DFT results

Pb₀.₇₃₃Hg₀.₂₆₇Te (space group #225), random-alloy phase
functional: r2SCAN+rVV10
mean nearest neighbour distances (Pb–Te): 3.25 Å
mean nearest neighbour distances (Hg–Te): 3.19 Å

N₂Sc₃Sn (space group #194)
functional: HSE06
calculated band gap: 0.00 eV

Li₄MnO₆Si (space group #5)
functional: r2SCAN+U
formation energy: -2.47 eV/atom

HfFeCo (space group Imma)
functional: r2SCAN
states at the Fermi level per eV per atom of its element (Hf 5d): 0.49
states at the Fermi level per eV per atom of its element (Fe 3d): 0.47
states at the Fermi level per eV per atom of its element (Co 3d): 0.62

Br₄Cl₂LaLu (space group #5)
functional: B1WC
remark: doubtful: the step to a band edge, which was taken from another method's bands, may not hold here
calculated smallest direct gap: 5.468 eV

NiPY (space group #194)
functional: r2SCAN
reflectance (450 nm): 33 %
reflectance (550 nm): 37 %
reflectance (633 nm): 48 %
reflectance (650 nm): 50 %

HfTiMo2Si4 (space group Pmm2)
functional: r2SCAN
volume: 15.4 Å³/atom

Al₄Ga₅Zn₂ (space group #2)
functional: r2SCAN
interband ε2 (0.5 eV): 286
interband ε2 (0.75 eV): 115
interband ε2 (1 eV): 65
interband ε2 (1.25 eV): 51
interband ε2 (1.5 eV): 41
interband ε2 (2 eV): 19